Simulation summary

We ran PBEsol with the coupling to phonons on LaMoGe3 (P63/mmc) and found that its γ is 5.07 mJ/(mol K²). We ran PBEsol with the coupling to phonons on Pt₇InGe₂ (I4/mmm) and found that its γ is 11.68 mJ/(mol K²). When Zr₄Nb₄Ni (Cmcm) is calculated with PBEsol with the coupling to phonons (remark: relaxed again into space group Fmmm), the γ is 57.75 mJ/(mol K²). When TiNbB₂ (Amm2) is calculated with PBEsol with the coupling to phonons, the γ is 5.10 mJ/(mol K²).